DFT results

orthorhombic Fe5Co9NiSi5 (No. 31), (010) face
functional: r²SCAN
remark: on (010), O next to Co and Fe, H to Co, Fe and Ni
adsorption energy ΔE_ads of H2O dissociated into neighboring fragments, calculated with r2SCAN: -0.74 eV